We ran r2SCAN+U+rVV10 on Br1 F1 Mn1 [P21/m] and found that its hull distance is 55 meV/atom and its ρ_calc is 4.13 g/cm3.
When Ag1 Br6 K1 Tc1 [P-31c] is calculated with r2SCAN+rVV10, the hull distance is 56 meV/atom, the cohesive energy of the solid is 3.02 eV per atom and the ρ_calc is 4.22 g/cm3.
When Ce1 Cl6 Hg1 K1 [P-31c] is calculated with r2SCAN+rVV10, the hull distance is 78 meV/atom, the cohesive energy of the solid is 3.50 eV per atom, the ρ_calc is 3.52 g/cm3 and the formation enthalpy with spin-orbit coupling is -1.953 eV per atom.
When AgPdO(PO4) [P-1] is calculated with r2SCAN, the hull distance is 44 meV/atom, the cohesive energy of the solid is 4.28 eV per atom and the ρ_calc is 5.71 g/cm3.
We ran r2SCAN+rVV10 on Tl2NdTbSe4 [P2/m] (remark: 4f levels left out) and found that its hull distance is 3 meV/atom, its ρ_calc is 7.23 g/cm3 and its formation enthalpy with spin-orbit coupling is -1.560 eV per atom.
When Ce2BiH3 [C2/m] is calculated with r2SCAN, the hull distance is 22 meV/atom, the cohesive energy of the solid is 3.68 eV per atom and the ρ_calc is 7.38 g/cm3.
We ran r2SCAN+rVV10 on Ge1 K2 Mn1 Te4 [I-42m] and found that its hull distance is 0.0 meV/atom, its cohesive energy of the solid is 3.15 eV per atom, its ρ_calc is 4.64 g/cm3 and its formation enthalpy with spin-orbit coupling is -0.727 eV per atom.
We ran r2SCAN+rVV10 on C2H8Ag2ClN5O3S2 [P-1] and found that its hull distance is 242 meV/atom, its cohesive energy of the solid is 3.86 eV per atom and its ρ_calc is 2.87 g/cm3.
Experiment gives Ho4Si2O7S3 (I41/amd) a density of 6.659 g/cm³ (tetragonal, from X-ray lattice parameters). We ran r2SCAN on Ho4Si2O7S3 [I41/amd] (remark: 4f levels left out) and found that its hull distance is 0.0 meV/atom and its ρ_calc is 6.73 g/cm3.
Measurements on Rb2Be(SO4)2·2H2O (P21/c) find a density of 2.722 g/cm³ (calculated from X-ray cell). When Rb2Be(SO4)2·2H2O [P21/c] is calculated with r2SCAN, the hull distance is 0.0 meV/atom, the cohesive energy of the solid is 4.30 eV per atom and the ρ_calc is 2.72 g/cm3.
When F6 Fe1 Sn1 Tl2 [Pmmn] is calculated with r2SCAN+U, the hull distance is 62 meV/atom, the ρ_calc is 6.41 g/cm3 and the formation enthalpy with spin-orbit coupling is -2.180 eV per atom.
When RbCeCr2O8 [C2/m] is calculated with r2SCAN+U, the hull distance is 59 meV/atom and the ρ_calc is 3.34 g/cm3.
We ran r2SCAN+rVV10 on Ag4 Br2 S1 [P21/m] and found that its hull distance is 61 meV/atom, its cohesive energy of the solid is 2.91 eV per atom and its ρ_calc is 6.28 g/cm3.
When Cs1 Pd1 Rb1 Se2 [Imm2] is calculated with r2SCAN+rVV10, the hull distance is 8 meV/atom, the cohesive energy of the solid is 3.34 eV per atom and the ρ_calc is 5.27 g/cm3.
When H3 La1 S3 [P63/m] is calculated with r2SCAN, the hull distance is 0.0 meV/atom, the cohesive energy of the solid is 3.86 eV per atom and the ρ_calc is 3.17 g/cm3.
We ran r2SCAN+rVV10 on Cs2 F1 H2 [C2/m] and found that its hull distance is 64 meV/atom, its cohesive energy of the solid is 2.65 eV per atom and its ρ_calc is 3.71 g/cm3.
When C4H4BrN2O3Rb [P21/c] is calculated with r2SCAN+rVV10, the hull distance is 83 meV/atom, the cohesive energy of the solid is 4.83 eV per atom and the ρ_calc is 2.53 g/cm3.
When C6H18Cl2O6P2Pd [Cc] is calculated with r2SCAN+rVV10, the hull distance is 162 meV/atom, the cohesive energy of the solid is 4.02 eV per atom and the ρ_calc is 1.98 g/cm3.
We ran r2SCAN+rVV10 on Ag1 Al1 La2 Te5 [Cmc21] and found that its hull distance is 40 meV/atom, its cohesive energy of the solid is 4.28 eV per atom, its ρ_calc is 6.39 g/cm3 and its formation enthalpy with spin-orbit coupling is -1.175 eV per atom.
When F6 Mn1 V1 [P-1] is calculated with r2SCAN+U, the hull distance is 0.0 meV/atom and the ρ_calc is 3.44 g/cm3.
When Bi1 Co1 O8 Pa2 [I-4] is calculated with r2SCAN+U, the hull distance is 98 meV/atom, the ρ_calc is 9.09 g/cm3 and the formation enthalpy with spin-orbit coupling is -2.752 eV per atom.
In the lab, Zn3(PO4)2·4H2O (P-1) shows a density of 3.31 g/cm³ (parahopeite, single crystal). When parahopeite (Zn3(PO4)2·4H2O) is calculated with r2SCAN, the hull distance is 0.0 meV/atom, the cohesive energy of the solid is 4.18 eV per atom and the ρ_calc is 3.31 g/cm3.
We ran r2SCAN+U on Cu1 Mg1 Mn3 O8 [C2/m] and found that its hull distance is 56 meV/atom and its ρ_calc is 4.42 g/cm3.
When Au1 La1 S2 [Pbcm] is calculated with r2SCAN, the hull distance is 42 meV/atom, the cohesive energy of the solid is 4.89 eV per atom, the ρ_calc is 7.20 g/cm3 and the formation enthalpy with spin-orbit coupling is -1.569 eV per atom.